Computed values

According to PET-OMat-S (machine-learned potential), InNiBi (space group F$\bar{4}$3m) has a unit cell volume of 267.7 Å³ and a number of formula units Z of 4.
At the rev-vdW-DF2 level, InOBr (space group Pmmn) shows a volume of the conventional unit cell of 130.4 Å³ and a number of formula units Z of 2.
At the r2SCAN meta-GGA level, Ba6Au3As2P (space group Immm) shows a unit-cell volume of 751.7 Å³ and a number of formula units Z of 2.
At the HSE06 hybrid DFT level, Cu$_2$ZnSnS$_4$ (space group P$\bar{4}$2m) shows a unit cell volume of 161.4 Å³ and a number of atoms in the cell of 8.
At the r2SCAN meta-GGA level, ordered Ta$_{0.8}$Nb$_{0.2}$N (space group P$\bar{6}$m2) shows a volume of the conventional unit cell of 108.3 Å³ and a number of atoms in the cell of 10.
According to r2SCAN meta-GGA, BaHfSi3O9 (space group P-6c2) has a volume of the unit cell of 398.2 Å³, a number of formula units Z of 2 and a volume per atom of 14.22 Å³.
According to r2SCAN meta-GGA, MgTeO$_4$ (space group I$\bar{4}$) has a conventional cell volume (Z = 2) of 262.9 Å³.
At the r2SCAN meta-GGA level, Al$_2$TiO$_5$ (space group Cc) shows a unit-cell volume (32 atoms) of 298.2 Å³.
According to r2SCAN meta-GGA, NbIr$_2$Co (space group Ama2) has a unit cell volume (16 atoms) of 223.3 Å³.
According to rev-vdW-DF2, 4H-SnSe$_2$ has a unit-cell volume of 157.5 Å³, a number of formula units Z of 2 and a volume per atom of 26.25 Å³.
At the r2SCAN meta-GGA level, Tb$_3$ONSe$_2$ (space group C2/m) shows a volume of the conventional unit cell of 587.2 Å³ and a number of atoms in the cell of 28.
According to r2SCAN+D3(BJ), B$_2$NP (space group Pmc2$_1$) has a unit-cell volume (8 atoms) of 68.74 Å³.